Simulation summary

crystal; symmetry; case; functional; lattice constant a [Å]; density [g/cm³]; mean distance to the nearest neighbour [Å]; shortest distance from Pt to its first shell of neighbours [Å]; longest distance from Pt to its first shell of neighbours [Å]; strain normal to the (111) plane [%]; observed
PtIn2; Fm-3m; -1.2% biaxial strain in the (111) plane; r²SCAN; 6.384; 10.85; 2.757; 2.757; 2.787; 1.360; "unstrained PtIn2 (C1 (fluorite or antifluorite type), Fm-3m): a = 6.35 Å; unstrained PtIn2 (damiaoite, Fm-3m): density = 10.94 g/cm³ (given as specific gravity)"